DFT results

## a-Se-In-Sb (15 at.% In and 5 at.% Sb, balance Se)
r²SCAN+rVV10 results
remark: a learned potential made the glass
volumetric mass density: 4.879 g cm⁻³
modulus of elasticity: 20.245 GPa
average CN: 2.833
mean bond distance: 2.591 Å
formation energy relative to the pure elements: -0.175 eV per atom

## Ti6Rh5Pd (space group Immm)
r²SCAN results
ρ$_{calc}$: 8.46 g cm⁻³

## a-Te-As-Se-Si (27 at.% As, 22.9 at.% Se and 11 at.% Si, balance Te)
a learned potential results
volumetric mass density: 4.560 g cm⁻³
number density: 30.08 atoms/nm³
mean coordination number (MCN): 2.537

## LiPt$_4$Ni$_2$Pd$_2$ (space group Imm2, No. 44)
r²SCAN results
ρ$_{calc}$: 14.80 g cm⁻³
average nearest-neighbor distance ⟨d$_{NN}$⟩: 2.621 Å
unit-cell edge length a: 3.812 Å
cell length b: 8.136 Å
lattice parameter c: 8.083 Å
average of the 12 shortest interatomic distances from the Li site: 2.671 Å

## AgGa3As2Te2 (space group P-4m2)
HSE06 results
ρ$_{calc}$: 5.614 g cm⁻³
average nearest-neighbor distance ⟨d$_{NN}$⟩: 2.559 Å
unit-cell edge length a: 4.145 Å
lattice parameter c: 12.43 Å
average of the 4 shortest interatomic distances from the Te site: 2.700 Å

## YCu$_2$ (space group P6/mmm, No. 191)
r²SCAN results
ρ$_{calc}$: 6.57 g cm⁻³
atomisation energy per atom: 4.21 eV per atom
N(E$_F$): 0.509 per eV per atom

## Li5AlCl8 (space group Cmmm)
r²SCAN results
ρ$_{calc}$: 2.16 g cm⁻³
energy above the convex hull of competing phases: 8 meV/atom
atomisation energy per atom: 3.56 eV per atom

## LiCuO$_2$ (space group Fd$\bar{3}$m, No. 227)
r²SCAN+U results
ρ$_{calc}$: 4.98 g cm⁻³

## a-P$_{16}$O$_{60}$Al$_8$Na$_{14}$K$_2$
r²SCAN+rVV10 results
remark: a learned potential made the glass
density d: 2.59 g cm⁻³

## CuMo$_2$SbO$_8$ (space group C2/c, No. 15)
r²SCAN results
ρ$_{calc}$: 5.73 g cm⁻³
energy above the convex hull of competing phases: 3 meV/atom
atomisation energy per atom: 5.13 eV per atom

## BaZnF4 (space group Cmcm)
r²SCAN results
ρ$_{calc}$: 5.327 g cm⁻³
average nearest-neighbor distance ⟨d$_{NN}$⟩: 2.109 Å
unit-cell edge length a: 4.249 Å
cell length b: 14.21 Å
lattice parameter c: 5.754 Å
average of the 6 shortest interatomic distances from the Zn site: 2.023 Å

## C$_{23}$H$_{12}$F$_3$NO$_6$Te$_4$ (space group P$\bar{1}$, No. 2)
rVV10 results
ρ$_{calc}$: 2.605 g cm⁻³
average nearest-neighbor distance ⟨d$_{NN}$⟩: 1.296 Å
unit-cell edge length a: 8.434 Å
cell length b: 8.535 Å
lattice parameter c: 18.03 Å
average of the 2 shortest interatomic distances from the Te site: 2.128 Å

## InNbTe$_3$ (space group Pnma, No. 62)
r²SCAN+rVV10 results
ρ$_{calc}$: 6.80 g cm⁻³
energy above the convex hull of competing phases: 148 meV/atom
atomisation energy per atom: 3.74 eV per atom
N(E$_F$): 0.49 per eV per atom

## Na$_2$BaSrB$_2$O$_6$ (space group C2/m, No. 12), ordering with C2/m symmetry, 60% of pairs unlike
r²SCAN results
ρ$_{calc}$: 4.191 g cm⁻³
average nearest-neighbor distance ⟨d$_{NN}$⟩: 1.752 Å
unit-cell edge length a: 13.94 Å
cell length b: 5.476 Å
lattice parameter c: 9.377 Å
conventional-cell β: 120.7 degrees

## Si$_2$Te (space group Cmcm, No. 63)
r²SCAN+U+rVV10 results
ρ$_{calc}$: 3.93 g cm⁻³
energy above the convex hull of competing phases: 53 meV/atom
N(E$_F$): 0.08 per eV per atom

## body-centered cubic lead
PBEsol results
ρ$_{calc}$: 11.54 g cm⁻³
average nearest-neighbor distance ⟨d$_{NN}$⟩: 3.384 Å
unit-cell edge length a: 3.907 Å
average of the 8 shortest interatomic distances from the Pb site: 3.384 Å
experiment: Pb (Fm-3m): density 11.34 g/cm³ (cast)